Calculated properties

barium magnesium iridium oxide (Ba$_3$MgIr$_2$O$_9$) (P$\bar{3}$m1, trigonal) by r²SCAN → 50 K vibrational entropy 24 J/(mol K), 100 K vibrational entropy 92 J/(mol K), 200 K vibrational entropy 231 J/(mol K), 298 K vibrational entropy 344 J/(mol K), 600 K vibrational entropy 576 J/(mol K), 1000 K vibrational entropy 760 J/(mol K)